Computed values

| Formula | Space group | Case | Method | Remark | Result | experiment |
|---|---|---|---|---|---|---|
| MgIrCoAl | #216 | (110) slab, 16.8 Å thick layer | r²SCAN | doubtful: it includes the strain energy of another functional's geometry | γ_surf 1.74 J m⁻² | - |
| FeO | #12 | - | r²SCAN+U | - | E above hull 31 meV/atom; calculated density 5.84 g/cm3 | FeO (rock-salt, Fm-3m): density = 5.87 g/cm³ (298 K, wuestite Fe_xO, nominally FeO, X-ray density) |
| Sm₃(BO₃)S₃ | #2 | temp. 300 K | r²SCAN | - | median heat-carrier MFP 45 nm; median speed of heat-carrying phonons 2.7 km s⁻¹; median relaxation time τ of the heat carriers 15 ps | - |
| MgS | #216 | F_S, growth conditions giving the lowest defect formation energy | r²SCAN with HSE06 band edges | - | defect formation energy at mid-gap 0.75 eV | - |
| InSnBi | #216 | - | LDA | - | lowest optical-branch frequency at the BZ center (negative for an imaginary mode) 69.34 cm⁻¹ | - |
| K₂CrNp₂S₆ | #12 | - | r²SCAN+rVV10 | - | Cr NQCC (absolute value) 3.70 MHz; highest nuclear quadrupole resonance frequency of chromium 1.97 MHz | - |
| GaAl₃P₄ | #215 | - | r²SCAN | signs depend on the cell's orientation | ionic contribution to the Pockels coefficient r41 0.50 pm/V | - |
| CaMg2I6 | C2/m | - | r²SCAN+rVV10 | - | I 5p orbital occupancy per atom 5.6; occupied I 5p band centre relative to the VBM -1.44 eV | - |
| LaSnSb₂ | #129 | - | r²SCAN+rVV10 | - | interband ε2 at 3 eV 16; interband ε2 at 5 eV 7.1 | - |
| PdGeSeS₂ | #12 | N_Se | HSE | - | ε(0/1-) − Ev 1.34 eV; Ec − ε(0/1-) 0.70 eV | - |
| Nd₄Zr₃TiO₁₄ | #166 | - | r²SCAN | - | volume 13.6 Å³ per atom | - |
| CoF₂(100) on CdCl₂(0001) | - | - | r²SCAN+rVV10 | - | work per unit area to separate the interface into two free surfaces 0.21 J m⁻²; minimum atom–atom distance between film and substrate 2.99 Å; interfacial dipole 0.21 eV | - |
| K₂TcBr₄Cl₂ | #12 | - | r²SCAN+rVV10 | - | separation of the two highest valence bands in the VBM spin channel 0.07 eV | - |
| CaAu₃Zn₂ | #63 | - | r²SCAN | - | CIE 1976 lightness 87; CIELAB a* -3; color parameter b* 6; CIELAB chroma C* 6 | - |
| BaAuCrTe₃ | #11 | - | r²SCAN+rVV10 | - | Ba 5p orbital occupancy per atom 6.0; occupied Ba 5p band centre relative to the VBM -14.07 eV; Au 5d orbital occupancy per atom 9.8; occupied Au 5d band centre relative to the VBM -4.58 eV; Cr 3d orbital occupancy per atom 4.8; occupied Cr 3d band centre relative to the VBM -2.74 eV | - |
| C₁₄H₁₅NO₃ | #4 | - | r²SCAN+rVV10 | - | average QTAIM charge of C 0.27 e; average QTAIM charge of H 0.06 e; average QTAIM charge of O -1.16 e; average QTAIM charge of N -1.17 e | - |
| Na₂NiZnO₄ | #10 | - | PET-MAD-S 1.6 (machine-learned potential) | - | volume 10.0 Å³ per atom | - |
| Rh₂Ga₂Ge | #164 | (10-10) slab, 10.7 Å thick layer | GGA-PBEsol | - | γ_surf 1.64 J m⁻² | - |
| AlCrMoO₆ | #102 | temp. 300 K | r²SCAN+U | - | frequency at which the normalised accumulated lattice thermal conductivity for 100 nm crystallites reaches 50% 137 cm⁻¹; frequency at which the normalised accumulated lattice thermal conductivity for 100 nm crystallites reaches 90% 297 cm⁻¹ | - |
| Ti₂InN | #166 | - | r²SCAN | - | Ti 3d orbital occupancy per atom 2.7; occupied Ti 3d band center relative to the Fermi level -2.52 eV; In 5s orbital occupancy per atom 1.1; occupied In 5s band center relative to the Fermi level -6.11 eV; In 5p orbital occupancy per atom 2.3; occupied In 5p band center relative to the Fermi level -3.40 eV | - |
| Rb2NaIrCl6 | I4/m | - | GGA-PBEsol | - | a-axis length 7.065 Å; lattice parameter c 10.25 Å; calculated density 3.886 g/cm3; average nearest-neighbor distance ⟨dNN⟩ 2.575 Å | - |
| CaCoNi₃O₈ | #166 | - | GGA-PBEsol | without LO-TO splitting | highest optical phonon frequency at Γ 608 cm⁻¹ | - |
| LaRh₂B₂P | #139 | - | r²SCAN | without LO-TO splitting | highest optical phonon frequency at Γ 545 cm⁻¹ | - |
| FrCuCoS₂ | #119 | - | r²SCAN | - | Co–S nearest-neighbor distance 2.35 Å; Cu–S nearest-neighbor distance 2.35 Å; Fr–S nearest-neighbor distance 3.66 Å | - |
| beta-CuSe | - | - | r²SCAN | - | hyperbolic bandwidth 0.50 eV; mean interband ε″ (800–2500 nm) 7.0 | - |
| ScZrAg4 | P4/mmm | - | r²SCAN | - | stiffness coefficient c11 128 GPa; stiffness coefficient c12 114 GPa; stiffness coefficient c13 81.8 GPa; stiffness coefficient c33 179 GPa; stiffness coefficient c44 55.3 GPa; stiffness coefficient c66 90.1 GPa | - |
| C₂₂H₁₈CuN₂O₁₈Yb₂ | #2 | - | r²SCAN+rVV10 | - | average volume of nitrogen atoms by Bader partitioning 12.3 Å^3; average volume of hydrogen atoms by Bader partitioning 5.2 Å^3; average volume of ytterbium atoms by Bader partitioning 11.9 Å^3; average volume of copper atoms by Bader partitioning 10.0 Å^3; average volume of carbon atoms by Bader partitioning 7.8 Å^3; average volume of oxygen atoms by Bader partitioning 16.2 Å^3 | - |
| LiYMo2O8 | I-4 | - | r²SCAN | - | E above hull 4 meV/atom; cohesive energy Ec 5.91 eV atom⁻¹; calculated density 4.73 g/cm3 | LiYMo2O8 (scheelite, I41/a): density = 4.67 g/cm³ (single crystal) |
| ScAl₂Si₂ | #164 | - | GGA-PBEsol | - | lowest optical-branch frequency at the BZ center (negative for an imaginary mode) 158.7 cm⁻¹; phonon contribution to the basal-plane electrical resistivity at 300 K 10.73 μΩ-cm; ρc (phonon-limited, 300 K) 126.2 μΩ-cm; electron-phonon coupling strength λ 0.256; mean free path of electrons at 300 K 10.96 nm | - |
| Cu2Te | Cmcm | - | r²SCAN+D3(BJ) | - | volume 19.1 Å³ per atom | - |
| KBiPdCl₆ | #149 | - | r²SCAN+rVV10 shifted to the HSE06 gap | - | calculated absorption edge offset above Eg 0.06 eV; direct optical absorption onset E_onset at 10 μm⁻¹ 4.26 eV; linear absorption coefficient (direct transitions, 589 nm) 0.00 per μm; maximum theoretical PV efficiency for a 0.5-micrometer-thick absorber (direct absorption only) 4.2 % | - |
| La₆Mg₂CO | #225 | - | r²SCAN | - | ε1 at 633 nm -5.7; imaginary permittivity ε″ at 633 nm 18 | - |